HSE gives Cd<sub>2</sub>Sr<sub>2</sub>SbAsF<sub>2</sub> (No. 99) (remark: or more) a hole mass in HSE06, in the heaviest direction of 50 mₑ.